Simulation summary

Task: estimate the r2SCAN+rVV10 with HSE06 band edges result for Mg on Ga's site in La3ZnGaSe7 in P63 (remark: further charges may be stable).
Answer: (0/-1) charge transition level above the VBM 0.20 eV and (0/-1) charge transition level below the CBM 2.26 eV

Task: estimate the HSE06 result for the Ca self-interstitial (Ca_i) in Ruddlesden-Popper Ca3Ti2O7 (remark: further charges may be stable).
Answer: (+2/+1) charge transition level above the VBM 4.05 eV and (+2/+1) charge transition level below the CBM 0.01 eV

Q: What does r2SCAN with HSE06 band edges give for Si on Al's site in Ga3AlO6 in R-3 (remark: further charges may be stable)?
A: The (+1/0) charge transition level above the VBM is 5.25 eV and the (+1/0) charge transition level below the CBM is 0.02 eV.

Q: What does HSE06 give for N at the Se position (N_Se) in AgInTeSe in Cc, no. 9?
A: The (0/-1) charge transition level above the VBM is 0.04 eV and the (0/-1) charge transition level below the CBM is 0.88 eV.

Task: estimate the DD-RSH-CAM result for a Te vacancy (V_Te) in silver magnesium gallium telluride (AgMg2GaTe4) in I-42m, no. 121.
Answer: (+2/0) charge transition level above the VBM 1.08 eV and (+2/0) charge transition level below the CBM 1.59 eV

Q: What does HSE06 give for an O antisite on the F site (O_F) in Li2B6O9F2 in Cc, no. 9 (Wyckoff position 4a (0.27, 0.36, 0.15))?
A: The (0/-1) charge transition level above the VBM is 2.28 eV and the (0/-1) charge transition level below the CBM is 5.83 eV.

Task: estimate the r2SCAN+rVV10 with HSE06 band edges result for an Ag vacancy (V_Ag) in chalcopyrite AgGaSe2.
Answer: (0/-1) charge transition level above the VBM 0.05 eV and (0/-1) charge transition level below the CBM 1.39 eV

Q: What does HSE06 give for the Pt self-interstitial (Pt_i) in lithium platinum hydride (Li2PtH6) in Fm-3m, no. 225 (remark: further charges may be stable)?
A: The (+1/0) charge transition level above the VBM is 2.52 eV, the (+1/0) charge transition level below the CBM is 1.38 eV, the (0/-1) charge transition level above the VBM is 3.76 eV, the (0/-1) charge transition level below the CBM is 0.14 eV, the (-1/-2) charge transition level above the VBM is 3.77 eV and the (-1/-2) charge transition level below the CBM is 0.13 eV.

Q: What does r2SCAN give for Ta at the Hf position (Ta_Hf) in ferroelectric orthorhombic HfO2?
A: The (+1/0) charge transition level above the VBM is 3.96 eV and the (0/-1) charge transition level above the VBM is 4.31 eV.

Q: What does r2SCAN with HSE06 band edges give for Al on Zn's site in Cd4ZnS5 in R3m?
A: The (+1/0) charge transition level above the VBM is 2.17 eV and the (+1/0) charge transition level below the CBM is 0.03 eV.

Q: What does r2SCAN+rVV10 with HSE06 band edges give for a H vacancy (V_H) in NaBr·2H2O in P21/c, no. 14 (4e site (0.37, 0.51, 0.24))?
A: The (+1/0) charge transition level above the VBM is 1.35 eV, the (+1/0) charge transition level below the CBM is 4.39 eV, the (0/-1) charge transition level above the VBM is 2.04 eV and the (0/-1) charge transition level below the CBM is 3.70 eV.

Q: What does r2SCAN give for O vacancy in amorphous Al2O3 (mean over sites) (remark: the same calculation in HSE06 failed its lab check; a learned potential made the glass)?
A: The (+2/+1) charge transition level above the VBM is 3.52 eV, the (+1/0) charge transition level above the VBM is 2.60 eV, the (0/-1) charge transition level above the VBM is 4.78 eV, the (-1/-2) charge transition level above the VBM is 4.28 eV, the (+2/0) charge transition level above the VBM is 3.06 eV and the (0/-2) charge transition level above the VBM is 4.53 eV.

Q: What does HSE06 give for Mg at the Cu position (Mg_Cu) in calcium copper sulfide (CaCu2S2) in P-3m1, no. 164?
A: The (+1/0) charge transition level above the VBM is 2.40 eV and the (+1/0) charge transition level below the CBM is 0.02 eV.

Q: What does r2SCAN give for vanadium at the Hf position in a-Al25Hf12.5O62.5 (average over sites) (remark: the same calculation in HSE06 failed its lab check; a learned potential made the glass)?
A: The (+1/0) charge transition level above the VBM is 1.54 eV, the (0/-1) charge transition level above the VBM is 2.34 eV and the (-1/-2) charge transition level above the VBM is 3.98 eV.

Q: What does r2SCAN with HSE06 band edges give for Li at the Hg position (Li_Hg) in magnesium mercury sulfide (Mg2HgS3) in Fdd2, no. 43?
A: The (+1/0) charge transition level above the VBM is 0.61 eV, the (+1/0) charge transition level below the CBM is 2.14 eV, the (0/-1) charge transition level above the VBM is 0.66 eV and the (0/-1) charge transition level below the CBM is 2.09 eV.

Task: estimate the r2SCAN with HSE06 band edges result for Li at the Be position (Li_Be) in mercury beryllium sulfide (HgBeS2) in Pna21, no. 33 (remark: further charges may be stable).
Answer: (+1/-1) charge transition level above the VBM 0.46 eV and (+1/-1) charge transition level below the CBM 2.12 eV